First-principles data

When tetragonal TaSiAs in P4/nmm is calculated with rev-vdW-DF2, the conventional cell volume (6 atoms) is 97.95 Å³.